DFT results

## NbP (I41md), (110) surface, 3.5 Å film
PBE results
remark: doubtful: it includes the strain energy of another functional's geometry
γ_surf: 2.07 J m⁻²

## vacancy-ordered double perovskite potassium hexachlorotitanate(IV) (Fm-3m), (111) facet
r2SCAN+rVV10 results
γ_surf: 0.16 J m⁻²

## SnPb4Se5 (I4/mmm), (110) facet, 12.1 Å film
PET-OMat-S (machine-learned potential) results
γ_surf: 0.12 J m⁻²

## IrNbGe (Pnma), (210) facet
r2SCAN results
γ_surf: 1.94 J m⁻²

## LaSrGe4 (P6/mmm), (11-20) facet, 4.4 Å film
revPBE results
remark: doubtful: it includes the strain energy of another functional's geometry
γ_surf: 0.46 J m⁻²

## GaAl4PAs4 (R3m), (11-20) surface, 8.0 Å film
PBE results
γ_surf: 0.69 J m⁻²

## Al3Pd2Pr (P6/mmm), (20-21) facet
r2SCAN results
γ_surf: 1.52 J m⁻²

## Ce4Li2N4Se3 (R-3m), (0001) facet
r2SCAN+rVV10 results
γ_surf: 0.45 J m⁻²

## rock-salt stannous telluride, (110) facet, 6.8 Å film
PET-MAD-S 1.6 (machine-learned potential) results
γ_surf: 0.49 J m⁻²

## zinc-blende ZnPo, (211) facet
r2SCAN+rVV10 results
γ_surf: 0.49 J m⁻²

## GaSc2N3 (P-3m1), (10-10) facet, 5.4 Å film
PET-MAD-S 1.6 (machine-learned potential) results
γ_surf: 2.25 J m⁻²

## ZnBa3P2S (P4/mmm), (110) facet, 9.9 Å film
PBE results
γ_surf: 0.32 J m⁻²

## PtLaP (I41md), (112) facet
r2SCAN results
γ_surf: 0.99 J m⁻²

## antiperovskite BiSr3N, (211) facet
r2SCAN+rVV10 results
γ_surf: 0.92 J m⁻²

## orthorhombic zinc germanium dinitride, (100) facet, 10.9 Å film
PET-MAD-S 1.6+D3(BJ) (machine-learned potential) results
γ_surf: 2.07 J m⁻²

## HfTiSe4 (I41/amd), (110) surface, 12.5 Å film
LDA results
remark: doubtful: it includes the strain energy of another functional's geometry
γ_surf: 0.34 J m⁻²

## ScNiSi2 (Cmcm), (111) surface, no spin
r2SCAN results
γ_surf: 1.59 J m⁻²

## Ni2BaB2 (I4/mmm), (001) facet, no spin
r2SCAN results
γ_surf: 0.94 J m⁻²

## ZnCo (P-6m2), (11-20) facet, 3.8 Å film
PBEsol results
γ_surf: 1.86 J m⁻²

## body-centered cubic wolfram, (111) facet, 3.6 Å film
PBEsol results
γ_surf: 3.88 J m⁻²
measured: W (Im-3m): mean surface energy 2.8 J/m² (crystal-vapor)

## Cu2CaSi2 (I4/mmm), (112) facet
r2SCAN results
γ_surf: 1.22 J m⁻²

## Au2Sc (I4/mmm), (112) facet
r2SCAN results
γ_surf: 1.38 J m⁻²

## Pd3ScB (Pm-3m), (111) facet
r2SCAN+rVV10 results
remark: perhaps lowered by a distortion
γ_surf: 1.59 J m⁻²

## wurtzite aluminium nitride (P63mc), (11-20) facet, 6.3 Å film
MACE-MPA-0 (machine-learned potential) results
γ_surf: 2.11 J m⁻²